- Hf4AlP (P4/mcc): r²SCAN per-atom electron population of the occupied Hf(5d) states 3.1, mean energy of the filled hafnium 5d states measured from the Fermi level -1.63 eV, per-atom electron population of the occupied Al(3p) states 2.4, mean energy of the filled aluminum 3p states measured from the Fermi level -2.44 eV, per-atom electron population of the occupied P(3p) states 3.6, mean energy of the filled phosphorus 3p states measured from the Fermi level -4.56 eV
- Bi$_2$Pb$_2$Te$_5$ (P$\bar{3}$m1): r2SCAN+rVV10 per-atom electron population of the occupied Pb(6s) states 1.9, mean energy of the filled lead 6s states measured from the Fermi level -8.02 eV, per-atom electron population of the occupied Pb(6p) states 2.0, per-atom electron population of the occupied Bi(6s) states 2.0, mean energy of the filled bismuth 6s states measured from the Fermi level -11.68 eV, per-atom electron population of the occupied Bi(6p) states 2.6
- Al$_3$AuY$_2$ (Cm): r²SCAN per-atom electron population of the occupied Y(4d) states 2.1, mean energy of the filled yttrium 4d states measured from the Fermi level -2.16 eV, per-atom electron population of the occupied Au(5d) states 9.5, mean energy of the filled gold 5d states measured from the Fermi level -5.37 eV, per-atom electron population of the occupied Al(3p) states 2.4, mean energy of the filled aluminum 3p states measured from the Fermi level -2.73 eV
- C$_{14}$H$_{14}$Br$_4$O$_5$ (P$\bar{1}$): r2SCAN+rVV10 per-atom electron population of the occupied C(2p) states 2.6, normalized first moment of the occupied C 2p projected density of states about the VBM -5.20 eV, per-atom electron population of the occupied H(1s) states 0.5, normalized first moment of the occupied H 1s projected density of states about the VBM -6.36 eV, per-atom electron population of the occupied O(2p) states 4.7, normalized first moment of the occupied O 2p projected density of states about the VBM -4.90 eV
- CuGe$_6$Yb$_2$ (C2/m): r²SCAN per-atom electron population of the occupied Ge(4s) states 1.3, mean energy of the filled germanium 4s states measured from the Fermi level -8.60 eV, per-atom electron population of the occupied Ge(4p) states 2.7, mean energy of the filled germanium 4p states measured from the Fermi level -3.23 eV
- F$_2$RuY$_2$ (I4/mmm): r²SCAN per-atom electron population of the occupied Y(4d) states 1.6, mean energy of the filled yttrium 4d states measured from the Fermi level -2.63 eV, per-atom electron population of the occupied Ru(4d) states 7.6, mean energy of the filled ruthenium 4d states measured from the Fermi level -1.45 eV, per-atom electron population of the occupied F(2p) states 5.6, mean energy of the filled fluorine 2p states measured from the Fermi level -7.57 eV
- C12H10N2O (Pc): r2SCAN+rVV10 per-atom electron population of the occupied N(2p) states 3.7, normalized first moment of the occupied N 2p projected density of states about the VBM -5.03 eV
- Au$_5$GaZn$_4$ (P4/mmm): r²SCAN per-atom electron population of the occupied Au(5d) states 9.8, mean energy of the filled gold 5d states measured from the Fermi level -5.16 eV, per-atom electron population of the occupied Zn(3d) states 10, mean energy of the filled zinc 3d states measured from the Fermi level -7.96 eV, per-atom electron population of the occupied Ga(4s) states 1.4, mean energy of the filled gallium 4s states measured from the Fermi level -6.03 eV